First-principles data

* MnGa (I41/amd): r2SCAN unit cell volume 112.7 Å³, number of formula units Z 4
* cyclodecasulfur (elemental sulfur) (No. 15): HSE06+D3 unit cell volume (40 atoms) 986.0 Å³
* orthorhombic PdS2 (Pbca): r2SCAN unit cell volume (Z = 4) 240.7 Å³, volume per atom 20.06 Å³
* Lu$_{4}$As$_{2}$Te$_{3}$ (No. 71): r2SCAN unit cell volume (Z = 2) 508.1 Å³, volume per atom 28.23 Å³
* zinc-blende AlP (F-43m): BEEF-vdW unit cell volume 166.9 Å³, number of atoms in the cell 8
* W3NbGeSi7 (P4mm): PBEsol unit cell volume 165.4 Å³, number of atoms in the cell 12
* Ta$_{2}$Re$_{2}$S$_{5}$Te$_{3}$ (No. 156): rev-vdW-DF2 unit cell volume 245.8 Å³, number of formula units Z 1
* LaN$_{2}$ (No. 15): HSE06 unit cell volume 174.2 Å³, number of formula units Z 4